Simulation summary

BeOHF (P212121) | r2SCAN+rVV10 | net magnetic moment: 0.00 μB per formula unit
KCuTe2Se2 (P21) | r2SCAN meta-GGA | net magnetic moment: 0.00 μB per formula unit